First-principles data

Cs₂MgMnBr₆ [#225]
functional: r2SCAN+rVV10
total magnetic moment: 0.00 μB/formula unit

La4SnBi2 [I-42d]
functional: r2SCAN+rVV10
magnetic moment per formula unit: 1.80 μB